Simulation summary

Sr2Pt2Al [Fdd2] was studied in r2SCAN, where its energy above hull equals 15 meV/atom, its cohesive energy equals 4.66 eV/atom, its states at Fermi level equals 0.46 per eV per atom, its unenhanced Sommerfeld coefficient equals 5.45 mJ/(mol K²), its density equals 8.17 g/cm³ and its formation energy with spin-orbit coupling equals -0.925 eV/atom.
La2Mg3Ni2Ga [Cm] was studied in r2SCAN, where its energy above hull equals 10 meV/atom, its cohesive energy equals 3.47 eV/atom, its states at Fermi level equals 0.41 per eV per atom, its unenhanced Sommerfeld coefficient equals 7.76 mJ/(mol K²) and its density equals 5.28 g/cm³.
Within r2SCAN, SrZnOsO5 [P-1] is found to have an energy above hull of 15 meV/atom, a cohesive energy of 5.02 eV/atom, a states at Fermi level of 0.26 per eV per atom, an unenhanced Sommerfeld coefficient of 4.96 mJ/(mol K²), a density of 6.72 g/cm³ and a formation energy with spin-orbit coupling of -1.825 eV/atom.
CeY3N4 [Cmmm] was studied in r2SCAN, where its energy above hull equals 13 meV/atom, its cohesive energy equals 6.32 eV/atom, its states at Fermi level equals 0.41 per eV per atom, its unenhanced Sommerfeld coefficient equals 7.68 mJ/(mol K²) and its density equals 6.37 g/cm³.
Within r2SCAN, CaZn7Al5 [Imm2] is found to have an energy above hull of 77 meV/atom, a cohesive energy of 2.42 eV/atom, a states at Fermi level of 0.29 per eV per atom, an unenhanced Sommerfeld coefficient of 8.7 mJ/(mol K²) and a density of 4.89 g/cm³.
Within r2SCAN, Zr2Rh3Pd3 [Pmmm] is found to have an energy above hull of 42 meV/atom, a cohesive energy of 5.76 eV/atom, a states at Fermi level of 0.77 per eV per atom, an unenhanced Sommerfeld coefficient of 14.40 mJ/(mol K²) and a density of 10.8 g/cm³.
Rb2Pa2PuTe6 [C2/m] was studied in r2SCAN+rVV10, where its energy above hull equals 19 meV/atom, its cohesive energy equals 4.33 eV/atom, its states at Fermi level equals 0.52 per eV per atom, its unenhanced Sommerfeld coefficient equals 13.4 mJ/(mol K²), its density equals 6.01 g/cm³ and its formation energy with spin-orbit coupling equals -1.209 eV/atom.
Within r2SCAN, CaFe2In9 [P6/mmm] is found to have an energy above hull of 118 meV/atom, a cohesive energy of 2.78 eV/atom, a states at Fermi level of 0.34 per eV per atom, an unenhanced Sommerfeld coefficient of 9.7 mJ/(mol K²) and a density of 6.97 g/cm³.
CoInAs [Pmn21] was studied in r2SCAN, where its energy above hull equals 206 meV/atom, its cohesive energy equals 3.39 eV/atom, its states at Fermi level equals 0.39 per eV per atom, its unenhanced Sommerfeld coefficient equals 2.73 mJ/(mol K²) and its density equals 7.25 g/cm³.
Within r2SCAN, LaY2Pd2AgIn3 [Amm2] is found to have an energy above hull of 24 meV/atom, a cohesive energy of 4.14 eV/atom, a states at Fermi level of 0.57 per eV per atom, an unenhanced Sommerfeld coefficient of 11.97 mJ/(mol K²) and a density of 7.86 g/cm³.
Zr9Ta4Pt [P6_3/mmc] was studied in r2SCAN, where its energy above hull equals 26 meV/atom, its cohesive energy equals 6.49 eV/atom, its states at Fermi level equals 1.13 per eV per atom, its unenhanced Sommerfeld coefficient equals 37.2 mJ/(mol K²), its density equals 9.49 g/cm³ and its formation energy with spin-orbit coupling equals -0.162 eV/atom.
La5Pd2In [I4/mcm] was studied in r2SCAN, where its energy above hull equals 17 meV/atom, its cohesive energy equals 4.38 eV/atom, its states at Fermi level equals 0.83 per eV per atom, its unenhanced Sommerfeld coefficient equals 15.68 mJ/(mol K²) and its density equals 7.08 g/cm³.
Within r2SCAN, Pd2Pt5Cu [I4/mmm] is found to have an energy above hull of 0.0 meV/atom, a cohesive energy of 5.16 eV/atom, a states at Fermi level of 1.06 per eV per atom, an unenhanced Sommerfeld coefficient of 19.92 mJ/(mol K²), a density of 17.63 g/cm³ and a formation energy with spin-orbit coupling of -0.088 eV/atom.
CaPtAuIn2 [P4/nmm] was studied in r2SCAN, where its energy above hull equals 80 meV/atom, its cohesive energy equals 3.86 eV/atom, its states at Fermi level equals 0.47 per eV per atom, its unenhanced Sommerfeld coefficient equals 5.60 mJ/(mol K²), its density equals 9.55 g/cm³ and its formation energy with spin-orbit coupling equals -0.649 eV/atom.
Within r2SCAN+U+rVV10, VSbF2 [C2/m] is found to have an energy above hull of 294 meV/atom, a states at Fermi level of 0.22 per eV per atom, an unenhanced Sommerfeld coefficient of 2.08 mJ/(mol K²), a density of 4.75 g/cm³ and a formation energy with spin-orbit coupling of -1.955 eV/atom.
BaCo4Sn12 [Im-3] was studied in r2SCAN, where its energy above hull equals 140 meV/atom, its cohesive energy equals 3.52 eV/atom, its states at Fermi level equals 0.46 per eV per atom, its unenhanced Sommerfeld coefficient equals 18.5 mJ/(mol K²), its density equals 7.47 g/cm³ and its formation energy with spin-orbit coupling equals 0.017 eV/atom.
Within r2SCAN, Zr2Ni2Al [P4/mbm] is found to have an energy above hull of 12 meV/atom, a cohesive energy of 5.43 eV/atom, a states at Fermi level of 0.60 per eV per atom, an unenhanced Sommerfeld coefficient of 7.10 mJ/(mol K²) and a density of 6.69 g/cm³.
Within r2SCAN, NbNiCuAl [F-43m] is found to have an energy above hull of 76 meV/atom, a cohesive energy of 4.94 eV/atom, a states at Fermi level of 0.54 per eV per atom, an unenhanced Sommerfeld coefficient of 5.08 mJ/(mol K²) and a density of 7.43 g/cm³.
Within r2SCAN, Pt2AgB [R-3m] is found to have an energy above hull of 90 meV/atom, a cohesive energy of 5.23 eV/atom, a states at Fermi level of 0.25 per eV per atom, an unenhanced Sommerfeld coefficient of 2.36 mJ/(mol K²), a density of 14.68 g/cm³ and a formation energy with spin-orbit coupling of -0.092 eV/atom.
Within r2SCAN+U, V4O9 [Pnma] is found to have an energy above hull of 9 meV/atom, a states at Fermi level of 0.10 per eV per atom, an unenhanced Sommerfeld coefficient of 3.0 mJ/(mol K²) and a density of 3.82 g/cm³. Experimentally, V4O9 (Pnma) has a density of 3.77 g/cm³ (orthorhombic, X-ray density).
Within r2SCAN, YFeC2 [Cc] is found to have an energy above hull of 23 meV/atom, a cohesive energy of 6.29 eV/atom, a states at Fermi level of 0.11 per eV per atom, an unenhanced Sommerfeld coefficient of 1.08 mJ/(mol K²) and a density of 5.69 g/cm³.
Within r2SCAN+rVV10, CsLiCrTe3 [P2_1/m] is found to have an energy above hull of 70 meV/atom, a cohesive energy of 3.07 eV/atom, a states at Fermi level of 0.23 per eV per atom, an unenhanced Sommerfeld coefficient of 3.30 mJ/(mol K²), a density of 5.11 g/cm³ and a formation energy with spin-orbit coupling of -0.799 eV/atom.
Within r2SCAN, AgCu8Se6 [R-3] is found to have an energy above hull of 62 meV/atom, a cohesive energy of 3.40 eV/atom, a states at Fermi level of 0.64 per eV per atom, an unenhanced Sommerfeld coefficient of 22.5 mJ/(mol K²) and a density of 6.51 g/cm³.
ScPtP [P2_1/m] was studied in r2SCAN, where its energy above hull equals 8 meV/atom, its cohesive energy equals 5.71 eV/atom, its states at Fermi level equals 0.19 per eV per atom, its unenhanced Sommerfeld coefficient equals 1.35 mJ/(mol K²), its density equals 9.53 g/cm³ and its formation energy with spin-orbit coupling equals -1.329 eV/atom.